DFT-r2SCAN predicts that Co10VNb (C2/m) (remark: doubtful) has an average DOS within approximately ±0.4 eV of the Fermi level of 0.825 states/eV per atom, a spin polarization around the Fermi energy of -56.09 %, a highest zone-center phonon frequency of the computed cell of 280.7 cm⁻¹, a highest spin magnetic moment among all atomic sites of 1.787 μB and an enthalpy of mixing ΔH_mix from the Cmmm end members VCo5 and NbCo5 of 10.16 meV atom⁻¹.

DFT-PBEsol predicts that In3Ni3Rh3ScY2 (Imm2) has an average DOS within approximately ±0.4 eV of the Fermi level of 0.658 states/eV per atom.

OFR2 predicts that a Pb atom occupying an As lattice site (PbAs) (site 2 of 2) in Mo3Cs2As3 (P-6m2) (1 in every 12 substituted) has an average DOS within approximately ±0.4 eV of the Fermi level of 0.543 states/eV per atom.

AM05+U predicts that Ti2S3 (Immm) (remark: doubtful: the cells may be in different spin or electronic states, so their differences needn't come from the stated change) has an average DOS within approximately ±0.4 eV of the Fermi level of 0.527 states/eV per atom.

DFT-r2SCAN predicts that Ga2Pd9Hf (P4/mmm) (constrained to the HfPd9Sn2 lattice) has an average DOS within approximately ±0.4 eV of the Fermi level of 0.619 states/eV per atom, a polycrystalline shear modulus in the Voigt-Reuss-Hill approximation of 43.95 GPa, a Young's modulus (Voigt–Reuss–Hill average) of 118.2 GPa, an elastic stiffness coefficient c11 of 168.2 GPa, an elastic stiffness coefficient c12 of 112.8 GPa and an elastic stiffness coefficient c13 of 109.1 GPa.

DFT-r2SCAN gives a Pb atom occupying a Zr lattice site (PbZr) in AlB2-type ZrB2 (1 in every 8 substituted) an average DOS within approximately ±0.4 eV of the Fermi level of 0.141 states/eV per atom.

DFT (LDA) gives Sc substituting for Pt in L12 TiPt3 (Pm-3m) (16.7% Sc) an average DOS within approximately ±0.4 eV of the Fermi level of 0.794 states/eV per atom.

DFT-r2SCAN gives Ga2CaBa5O2 (I4/mmm) an average DOS within approximately ±0.4 eV of the Fermi level of 0.651 states/eV per atom and a highest zone-center phonon frequency of the computed cell of 351.4 cm⁻¹.

DFT-r2SCAN gives IrLi8O6 (R-3) an average DOS within approximately ±0.4 eV of the Fermi level of 0.230 states/eV per atom, a spin polarization around the Fermi energy of -53.81 % and a highest spin magnetic moment among all atomic sites of 0.577 μB.

DFT-PBEsol gives Ir2MnTa (Pmmm) (remark: not the ground state) an average DOS within approximately ±0.4 eV of the Fermi level of 0.818 states/eV per atom and a highest spin magnetic moment among all atomic sites of 2.040 μB.

DFT-PBEsol predicts that a Se atom occupying a S lattice site (SeS) in TiCu2AgS4 (I-42m) (1 in every 16 substituted) has an average DOS within approximately ±0.4 eV of the Fermi level of 0.615 states/eV per atom.

DFT-PBEsol predicts that V8O15 (P-1) (+2.25% uniaxial strain along [010]) has an average DOS within approximately ±0.4 eV of the Fermi level of 0.544 states/eV per atom, a spin polarization around the Fermi energy of 71.08 %, a highest spin magnetic moment among all atomic sites of 1.106 μB, a strain-induced change in total energy of 4.645 meV atom⁻¹ and a tension-positive uniaxial stress of 6.870 GPa.

rVV10 predicts that a neutral Sn-on-S antisite (site 3 of 3) in Sn4S3Se4Te (Pm) (24-atom cell) has an average DOS within approximately ±0.4 eV of the Fermi level of 0.354 states/eV per atom.

DFT-r2SCAN gives Ti2Al3Co3 (R-3m) (remark: doubtful: the average over energy may be far from the value at the Fermi level itself, and can even change the other way) an average DOS within approximately ±0.4 eV of the Fermi level of 0.617 states/eV per atom.

DFT-r2SCAN gives a Rh atom occupying a Co lattice site (RhCo) in inverse Heusler GaCoMn2 (1 in every 8 substituted) an average DOS within approximately ±0.4 eV of the Fermi level of 0.409 states/eV per atom, a spin polarization around the Fermi energy of 7.36 %, a total magnetic moment per cell of 64.04 μB and a highest spin magnetic moment among all atomic sites of 3.731 μB.

r²SCAN+SOC gives PtNb2Ta2 (Cm) an average DOS within approximately ±0.4 eV of the Fermi level of 0.813 states/eV per atom.

DFT-HSE06 predicts that neutral Pd on the Si site (PdSi) in Pd3Mg2Si (R-3m) (24-atom host supercell) has an average DOS within approximately ±0.4 eV of the Fermi level of 0.273 states/eV per atom.

HISS predicts that Ga substituting for Al (12-fold site) in Co5Al6 (C2/m) (1 in 18) has an average DOS within approximately ±0.4 eV of the Fermi level of 0.229 states/eV per atom.

DFT-r2SCAN gives neutral N at an interstitial site (N(i)) in ZrPS (C2/m) (30-atom host supercell) an average DOS within approximately ±0.4 eV of the Fermi level of 0.139 states/eV per atom.

DFT-r2SCAN predicts that a Br atom occupying a Te lattice site (BrTe) (site 1 of 2) in PtY6Te3S2 (C2/m) (1 in every 12 substituted) has an average DOS within approximately ±0.4 eV of the Fermi level of 0.426 states/eV per atom.

DFT-PBEsol predicts that neutral Pt on the Ge site (PtGe) in NiPt5GeSi2 (C2) (36-atom host supercell) has an average DOS within approximately ±0.4 eV of the Fermi level of 0.362 states/eV per atom.

DFT-r2SCAN predicts that NiCuPt2Zr8 (I4/mmm) has an average DOS within approximately ±0.4 eV of the Fermi level of 0.706 states/eV per atom, a highest zone-center phonon frequency of the computed cell of 229.4 cm⁻¹ and an enthalpy of mixing ΔH_mix from the P4/mmm end members Zr4PtCu and Zr4PtNi of 6.025 meV atom⁻¹.

DFT-HSE06 gives a Co atom occupying a Cu lattice site (CoCu) in CuAuTiHf (P4mm) (12.5% Co substitution) an average DOS within approximately ±0.4 eV of the Fermi level of 0.449 states/eV per atom.

r²SCAN+D3(BJ)+SOC predicts that neutral H at an interstitial site (H(i)) in RhIrNb2 (P4/mmm) (32-atom host supercell) has an average DOS within approximately ±0.4 eV of the Fermi level of 0.761 states/eV per atom.

HSEsol predicts that Ag8In3Bi (R3m) (remark: doubtful: the k-mesh, or the interpolation on it, may be too coarse) has an average DOS within approximately ±0.4 eV of the Fermi level of 0.238 states/eV per atom.

DFT-r2SCAN gives a Zn atom occupying an In lattice site (ZnIn) in InAgSe2 (R-3m) (25% Zn substitution) an average DOS within approximately ±0.4 eV of the Fermi level of 0.310 states/eV per atom.

HSE12s predicts that HfZrNbN3 (P-6m2) has an average DOS within approximately ±0.4 eV of the Fermi level of 0.169 states/eV per atom.

DFT-PBEsol gives As9Se4S2 (P-1) an average DOS within approximately ±0.4 eV of the Fermi level of 0.322 states/eV per atom.

DFT (LDA) gives SnNbMo2S8 (Amm2) (uniaxial strain ε = -2.4% along [001]) an average DOS within approximately ±0.4 eV of the Fermi level of 0.454 states/eV per atom.

DFT-PBEsol predicts that AlGa4La5 (P4/mmm) has an average DOS within approximately ±0.4 eV of the Fermi level of 0.667 states/eV per atom.

DFT-HSE06 predicts that La substituting for Nb in C15 NbCo2 (Fd-3m) (1 in 8) has an average DOS within approximately ±0.4 eV of the Fermi level of 0.782 states/eV per atom.

AM05 gives a neutral H interstitial in NiAuIn4 (P4/mmm) (24-atom cell) an average DOS within approximately ±0.4 eV of the Fermi level of 0.370 states/eV per atom.